Computed values

| Formula | Space group | System | Functional | Remark | Result |
|---|---|---|---|---|---|
| CoLaSb₂ | P4/nmm | (100) face, 8.7 Å film | HISS | - | magnetic moment per atom 0.49 μB per atom |
| PtPd₅La₈ | I4̄ | - | r2SCAN meta-GGA | - | bare plasma frequency ωpl 1.77 eV; RMS Fermi velocity 1.78 ×10⁵ m/s; electrical resistivity times electron MFP 31.3 ×10⁻¹⁶ Ω m²; plasma frequency along the direction where it is lowest 1.66 eV; highest plasma frequency ωp in any direction 1.82 eV; best-axis ρλ 30.1 ×10⁻¹⁶ Ω m² |
| Pd₃CoAs₂ | Ibam | - | r2SCAN meta-GGA | - | EFG tensor eigenvalue Vzz for Co 0.76 ×10²¹ V/m²; (Vxx − Vyy)/Vzz at the Co site 0.06; magnitude of e²qQ/h at the Co site 7.75 MHz; highest ν_NQR(Co) 1.66 MHz; EFG tensor eigenvalue Vzz for As -11.0 ×10²¹ V/m²; (Vxx − Vyy)/Vzz at the As site 0.45 |
| Cs-I | - | - | r2SCAN meta-GGA | - | per-atom electron population of the occupied Cs(5p) states 6.0; occupied Cs 5p band centre relative to EF -11.28 eV |
| HfCuLi₂O₄ | I4̄m2 | - | r2SCAN meta-GGA | - | CBM effective mass 3.00 m0 |
| MoO₂ | - | (111) slab, about 8 Å thick | DFT-LDA | doubtful | largest single-site spin moment (m_max) 1.478 μB |
| β-(Al₀.₇₅In₀.₂₅)₂O₃/β-Al₁.₅In₀.₂₅Ga₀.₂₅O₃ heterostructure on a (010) β-Ga₂O₃ substrate | - | - | a dielectric-dependent hybrid+SOC | this method failed a lab check: barrier for holes | band offset VBM(β-(Al0.75In0.25)2O3) − VBM(β-Al1.5In0.25Ga0.25O3) -0.057 eV |
| Cu2Al2Te3Se | C2 | - | r2SCAN+SOC | - | thermopower S (undoped, T = 900 K) -400 uV/K |
| AlNiPdTi | F4̄3m | - | TM | doubtful: it includes the strain energy of another functional's geometry | formation enthalpy -0.63 eV per atom |
| Ru2CrSn | Fm-3m | - | r2SCAN+SOC | - | orbital contribution to the Cr magnetic moment with spins oriented along the c axis -0.006 μB; chromium orbital moment m_orb for S ∥ a -0.006 μB |
| MgNiMnO₉P₂ | Pnma | - | r2SCAN+U | - | convex hull distance ΔE_hull 55 meV per atom; density 3.76 g/cc |
| Zr₄GeTe₅ | R3̄m | - | r2SCAN+rVV10 | - | incompressibility 39 GPa |
| Bi₂Ir | C2/m | - | SevenNet-l3i5 (machine-learned potential) | - | lowest zone-centre optic mode frequency (negative when imaginary) 41.06 cm-1 |
| RuNiCu | P4mm | - | DFT (PBEsol) | - | incompressibility 237 GPa |
| Ni₉Pa₂P | Immm | - | r2SCAN meta-GGA | - | incompressibility 203 GPa |
| ZnSe/CdMgS (Cd fraction 0.25) heterostructure on a (001) GaAs substrate | - | - | HSE06+SOC | - | band offset CBM(Cd₀.₂₅Mg₀.₇₅S) − CBM(ZnSe) 0.109 eV; band offset VBM(ZnSe) − VBM(Cd₀.₂₅Mg₀.₇₅S) 1.278 eV; calculated bandgap of ZnSe 2.318 eV; calculated bandgap of Cd₀.₂₅Mg₀.₇₅S 3.705 eV |
| Al₃Ni₄Ge | R3 | - | r2SCAN meta-GGA | - | real part of the relative permittivity at 633 nm 7.4; imaginary part of the dielectric function at 633 nm 25 |
| Nb₆YK₂Cl₁₈ | R3̄ | - | r2SCAN meta-GGA | - | spontaneous magnetization 0.018 T |
| Sr₅Ge₂N₆ | C2/c | interstitial Ge | HSE06 hybrid DFT | - | (2+/4+) thermodynamic transition level above the valence band edge 0.88 eV; (2+/4+) thermodynamic transition level below the conduction band edge 1.63 eV; (0/2+) thermodynamic transition level above the valence band edge 1.75 eV; (0/2+) thermodynamic transition level below the conduction band edge 0.76 eV; (-/0) thermodynamic transition level above the valence band edge 1.93 eV |
| RbBSe₃ | P2₁/c | P replacing Se, site 4e at 0.44 0.68 0.68, in the growth that favours it most | r2SCAN+rVV10 with HSE06 band edges | - | defect formation energy at the valence band maximum (q = +1) 0.83 eV; defect formation energy at the valence band maximum (q = 0) 1.37 eV; defect formation energy at the valence band maximum (q = -1) 2.23 eV |
| rhombohedral KPrO₂(101̄4)/orthorhombic CaTiO₃(001) junction | - | - | r2SCAN+rVV10 | - | ideal work of separation 0.751 J/m^2; closest atomic contact across the interface 1.86 Å; dipole-induced potential shift at the interface -2.08 eV |
| Nb₇LaO₁₂ | P2₁/c | electron trapped by its own lattice distortion | r2SCAN meta-GGA | no self-trapped carrier was found | self-trapping energy 0.00 eV |
| Zn₈HfSc₃ | P3m1 | - | r2SCAN meta-GGA | - | magnetic moment per atom 0.18 μB per atom |
| Al₁₄V | P4₂/mnm | (001) face | r2SCAN meta-GGA | - | surface energy per unit area 1.05 J/m^2 |
| Pd8PtCu2 | C2/m | - | r2SCAN meta-GGA | - | absolute local spin moment on Pd including SOC 0.04 μB; total spin moment M_spin with spin–orbit coupling (SOC) 0.35 μB per formula unit |
| MgAs2O6 | C2/m | - | HSE06 hybrid DFT | - | calculated energy band gap 4.62 eV |
| LiB₆C | Amm2 | - | r2SCAN meta-GGA | signs depend on the cell's orientation | Pockels tensor component r42 -0.28 pm/V; Pockels tensor component r23 -0.27 pm/V; Pockels tensor component r33 0.19 pm/V; Pockels tensor component r13 0.06 pm/V; Pockels tensor component r51 0.05 pm/V |
| MgCaS₂ | R3̄m | - | r2SCAN meta-GGA | - | high-frequency dielectric constant ε∞ 4.80; phonon contribution to the static permittivity 7.89; refraction index 2.19; optical anisotropy Δn 0.008; reflectivity below the band gap 0.139; electronic polarisability 10.8 Å³ per formula unit |
| SrAl2H2 | P-3m1 | - | r2SCAN+SOC | The undoped crystal's own electrons and holes change the coefficient by 10 μV/K or more up to 10²⁰ per cm³ at 300 K, up to 10²⁰ at 600 K and up to 10²⁰ at 900 K, and the second set's often at heavier doping and lower temperature too. Those values, of which some even have their sign reversed, hang on the overlap, and on giving electrons and holes the same relaxation time. r2SCAN can close a real gap. HSE06 gives these bands no gap | thermopower S (undoped, T = 300 K) -18 uV/K; thermopower S (undoped, T = 600 K) -28 uV/K; thermopower S (undoped, T = 900 K) -32 uV/K |
| CdLaCsBr₆ | P3̄1c | - | r2SCAN+SOC | - | Eg (r2SCAN+SOC) 3.91 eV |
| K₃B₆O₁₀Cl | R3m | - | HSEsol | - | formation enthalpy -2.54 eV per atom |
| Ba(ClO₃)₂·H₂O | C2/c | - | r2SCAN meta-GGA | - | average on-site IFC (Ba) 84 N/m; average on-site IFC (H) 284 N/m; average on-site IFC (Cl) 792 N/m; average on-site IFC (O) 314 N/m |